First-principles data

crystal & symmetry & theory & result \\
\hline
Al$_{7}$Ni$_{3}$ & Im-3m, cubic & r2SCAN meta-GGA & volume of the conventional unit cell (40 atoms) 571.6 Å³ \\
PtNiMoTa & Pmmm, orthorhombic & SCAN+rVV10 & volume of the unit cell 56.97 Å³; number of formula units Z 1 \\
Mg2Mn2Ta2O9 & P-3c1 & PBE+U & volume of the unit cell (Z = 2) 349.2 Å³; volume per atom 11.64 Å³ \\
RuGe & Pm-3m, cubic & SevenNet-l3i5 (machine-learned potential) & volume of the unit cell (Z = 1) 27.95 Å³ \\
Pd$_{3}$TeSe$_{3}$ & Cm, monoclinic & HISS & unit-cell volume (14 atoms) 286.0 Å³ \\
MnP-type VAs & Pnma & PET-OMAD-S (machine-learned potential) & cell volume V 117.7 Å³; number of formula units Z 4; volume per atom 14.71 Å³ \\
Sn$_{2}$Mn$_{3}$ & Pnma, orthorhombic & r2SCAN meta-GGA & unit-cell volume 369.2 Å³; number of atoms in the cell 20; volume per atom 18.46 Å³ \\
Al$_{3}$P$_{2}$Sb & Imm2, orthorhombic & r2SCAN meta-GGA & volume of the conventional unit cell 277.5 Å³; number of formula units Z 2; volume per atom 23.13 Å³ \\
BaIr2Pd & R3m & MACE-MPA-0 (machine-learned potential) & unit cell volume (hexagonal axes) 289.3 Å³; number of formula units Z 3; volume per atom 24.11 Å³ \\
RuCr$_{3}$CN$_{3}$ & P3m1, trigonal & DFT (PBEsol) & volume of the conventional unit cell (8 atoms) 66.85 Å³; volume per atom 8.356 Å³ \\
ZnGa3As4 & P-43m & r2SCAN meta-GGA & unit cell volume 180.6 Å³; number of atoms in the cell 8; volume per atom 22.58 Å³ \\
ordered Rb$_{0.5}$Li$_{0.5}$Cl & Cmcm, orthorhombic & DFT (PBEsol) & unit cell volume 417.6 Å³; number of atoms in the cell 16 \\
AuAsO$_{3}$ & C2/m, monoclinic & r2SCAN meta-GGA & cell volume V 256.2 Å³; number of atoms in the cell 20; volume per atom 12.81 Å³ \\
Mn$_{3}$As$_{2}$O$_{8}$ & P2$_{1}$/c, monoclinic & r2SCAN+U & unit-cell volume (26 atoms) 343.5 Å³; volume per atom 13.21 Å³ \\
ordered HfCoIrIn$_{0.5}$Al$_{0.5}$ & P-4m2, tetragonal & r2SCAN meta-GGA & conventional cell volume 124.4 Å³; number of atoms in the cell 8 \\
InGaTe2 & P3m1 & PBE+D3(BJ) & volume of the unit cell 518.0 Å³; number of formula units Z 4 \\
NiFeAg$_{2}$Co$_{6}$ & Amm2, orthorhombic & PET-OMat-S (machine-learned potential) & unit cell volume (Z = 2) 251.6 Å³ \\
ScRbC$_{2}$S$_{2}$O$_{4}$ & P-1, triclinic & r2SCAN meta-GGA & cell volume (Z = 1) 183.1 Å³ \\
Ga$_{5}$P$_{3}$As$_{2}$ & Imm2, orthorhombic & GFN1-xTB (tight binding) & unit cell volume 460.9 Å³; number of formula units Z 2; volume per atom 23.05 Å³ \\
BNO4 & I-4 & DFT (PBEsol) & cell volume (Z = 2) 96.72 Å³ \\
RuBa$_{2}$N$_{2}$ & I4/mmm, tetragonal & mBEEF & conventional cell volume (10 atoms) 229.0 Å³ \\
Al$_{3}$Ag$_{3}$Ti$_{2}$ & Pmmm, orthorhombic & r2SCAN meta-GGA & unit-cell volume 130.8 Å³; number of formula units Z 1 \\
Np$_{3}$Cs$_{4}$O$_{10}$ & I4/mmm, tetragonal & r2SCAN meta-GGA & cell volume 626.6 Å³; number of atoms in the cell 34 \\
AlRhLi$_{2}$ & F-43m, cubic & LAK & unit cell volume 217.2 Å³; number of formula units Z 4 \\